tetragonal Al2PSb in P-4m2, +2% uniaxial deformation along [100] by PBEsol on HSE06 bands+SOC (remark: doubtful) => direction-averaged μ_e at 300 K 851.4 cm² V⁻¹ s⁻¹, average μ_e perpendicular to the stress direction at T = 300 K 757.5 cm² V⁻¹ s⁻¹, one-third of the trace of the hole mobility tensor at 300 K 493.5 cm² V⁻¹ s⁻¹, longitudinal hole mobility μ_h (along the stress, T = 300 K) 211.9 cm² V⁻¹ s⁻¹, μ_p (⊥ stress, avg., 300 K) 634.3 cm² V⁻¹ s⁻¹
ε-iron monosilicide, at 6 GPa by HSE03 (remark: doubtful: the step to a band edge, which was taken from another method's bands, may not hold here) => calculated VBM–CBM gap 1.17 eV [measured: FeSi (cubic, P213) at ambient pressure: band gap = 0.06 eV (approximate, below 100 K; gap closes at higher temperature)]
Na2ThF6 in P321 by r2SCAN => ρ 5.54 g cm⁻³, cohesive energy per atom 5.32 eV/atom
monoclinic Cs2N2SZn3 in C2 by r2SCAN => ρ 4.64 g cm⁻³, E_compound − E_competing phases 112 meV per atom, cohesive energy per atom 2.66 eV/atom
orthorhombic FeNiSe2 in Pmma by r2SCAN+rVV10 => V/N 16.8 Å3/atom
CsRuHgAs in P4/nmm by PBEsol => ΔH_f -0.33 eV/atom
hexagonal AgC2ILu4 in P-6m2 by r2SCAN+rVV10 => V/N 19.9 Å3/atom
orthorhombic BiHgIO2 in Cmcm by r2SCAN+rVV10 => net magnetic moment μ 0.00 μ_B/atom